RbLiCdSe$_{2}$ in #119 was studied in r2SCAN meta-GGA, where its conventional cell volume equals 271.1 Å³ and its number of atoms in the cell equals 10.
Within r2SCAN meta-GGA, ordered CdS$_{0.2}$Se$_{0.8}$ in #160 is found to have a unit cell volume (hexagonal axes, 30 atoms) of 843.8 Å³ and a volume per atom of 28.13 Å³.
CoAuC$_{4}$ in #166 was studied in DFT (PBEsol), where its volume of the unit cell (hexagonal axes) equals 168.6 Å³, its number of atoms in the cell equals 18 and its volume per atom equals 9.365 Å³.
Within r2SCAN meta-GGA, Si(BF4)2F2 in I-4m2 is found to have a conventional cell volume (Z = 2) of 396.0 Å³.
Within r²SCAN+rVV10, FeTaTe$_{2}$ in #14 is found to have a volume of the unit cell of 376.0 Å³, a number of atoms in the cell of 16 and a volume per atom of 23.50 Å³.
Within PET-MAD-S 1.6+D3(BJ) (machine-learned potential), SiH3BrClF in Pnma is found to have a unit cell volume of 541.6 Å³ and a number of formula units Z of 4.
PbSn2ZnS4 in Cm was studied in r2SCAN meta-GGA, where its volume of the unit cell (Z = 2) equals 410.7 Å³.
HfZrSi$_{2}$Se$_{8}$ in #82 was studied in r2SCAN meta-GGA, where its cell volume V (24 atoms) equals 530.7 Å³ and its volume per atom equals 22.11 Å³.
SnCGeSi$_{5}$ in #25 was studied in mBEEF, where its unit cell volume equals 151.6 Å³, its number of atoms in the cell equals 8 and its volume per atom equals 18.95 Å³.
SrB$_{6}$ in #221 was studied in B3LYP, where its conventional cell volume (Z = 1) equals 74.06 Å³.
Within DFT (PBE), Pb$_{3}$Cd$_{3}$S$_{2}$Se$_{4}$ in #99 is found to have a unit-cell volume (12 atoms) of 314.1 Å³.
Within DFT (PBEsol), Sc$_{3}$Te$_{2}$Se in #164 is found to have a unit cell volume of 136.8 Å³ and a number of atoms in the cell of 6.
Within r2SCAN meta-GGA, RbTl$_{3}$F$_{6}$ in #14 is found to have a volume of the unit cell of 410.0 Å³ and a number of atoms in the cell of 20.
Within r2SCAN meta-GGA, K3Sb in P63/mmc is found to have a volume of the unit cell (Z = 2) of 344.1 Å³.
Within r²SCAN+D3(BJ), CN in #58 is found to have a unit cell volume of 48.90 Å³ and a number of formula units Z of 4.
Within r²SCAN+rVV10, RbNbBr6 in F-43m is found to have a cell volume (Z = 4) of 1129 Å³.